Q: What does DFT-PBEsol give for LaNiO2 in No. 123?
A: The density of states within about 0.4 eV of the Fermi level is 0.322 states/eV per atom, the spin polarisation near the Fermi level is -5.48 % and the largest spin moment on one atom is 0.105 μB.